Computed values

Q: What does r2SCAN give for monoclinic Ca$_{3}$Cu$_{2}$Sn$_{4}$ (C2/m)?
A: The C$_{44}$ is 30.7 GPa, the C$_{55}$ is 15.5 GPa, the C$_{66}$ is 43.0 GPa, the C$_{15}$ is 2.7 GPa, the C$_{25}$ is 12.1 GPa and the C$_{35}$ is -2.4 GPa.